First-principles data

[DFT (r2SCAN)] Pt3PdLaB (space group #191): net magnetic moment = 0.00 μB/formula unit
[DFT (r2SCAN)] CsK2LiSe4 (space group Ccce): net magnetic moment = 0.00 μB/formula unit
[DFT (r2SCAN)] Mg2Sc6O (space group #225) (remark: the magnetic order is undecided): net magnetic moment = 1.10 μB/formula unit
[DFT (r2SCAN)] Eu2B5O9Cl (space group Pnn2): net magnetic moment = 14.00 μB/formula unit
[DFT-PBE] YBC3 (space group Pbam): net magnetic moment = 0.00 μB/formula unit
[r²SCAN+rVV10] CdBi2O4 (space group #14): net magnetic moment = 0.00 μB/formula unit
[PBE+U] Cr2SO4F2 (space group #15): net magnetic moment = 0.00 μB/formula unit
[DFT (r2SCAN)] Li2BaW2O8 (space group C2/c): net magnetic moment = 0.00 μB/formula unit
[r²SCAN+U+rVV10] MnRuO7S (space group #147): net magnetic moment = 2.0 μB/formula unit
[DFT (r2SCAN)] Al2GdSi2 (space group #164) (remark: the magnetic order is undecided): net magnetic moment = 7.22 μB/formula unit
[r²SCANh] Eu3In2P4 (space group Pnnm): net magnetic moment = 21.00 μB/formula unit
[hybrid DFT (HSE06)] Cr2Ca3O7 (space group #139) (remark: not the ground state): net magnetic moment = 4.00 μB/formula unit
[DFT-PBE] MnNbBaSb2 (space group #119) (remark: another spin order may be lower): net magnetic moment = 2.26 μB/formula unit
[optB86b-vdW+U] SmKSe2 (space group #166) (remark: other calculations of this phase find no net moment): net magnetic moment = 5.07 μB/formula unit
[DFT (r2SCAN)] Au3GdO6 (space group #194) (remark: the magnetic order is undecided): net magnetic moment = 7.0 μB/formula unit
[optB86b-vdW] SnHfCl2F4 (space group #8): net magnetic moment = 0.00 μB/formula unit
[DFT (r2SCAN)] Ga3NiLu2 (space group #8): net magnetic moment = 0.00 μB/formula unit
[DFT (LDA)] AlNiO3 (space group R3c) (remark: another spin order may be lower): net magnetic moment = 0.89 μB/formula unit
[DFT (r2SCAN)] Al5Co2Zr (space group #139): net magnetic moment = 0.46 μB/formula unit
[DFT (r2SCAN)] Os6Ti2Sc6SrBaSb2 (space group #25): net magnetic moment = 0.00 μB/formula unit
[HSE06+D3(BJ)] Al2GaGdO6 (space group #8) (remark: another spin order may be lower): net magnetic moment = 7.0 μB/formula unit
[DFT-PBE] Rh2Ag3LiO6 (space group #12) (remark: doubtful: the smearing may have much effect on the result; another spin order may be lower): net magnetic moment = 1.96 μB/formula unit
[BEEF-vdW] AlCoMn2 (space group #99): net magnetic moment = 6.90 μB/formula unit
[r²SCAN+U+rVV10] Mo3SCl7 (space group P3m1): net magnetic moment = 3.00 μB/formula unit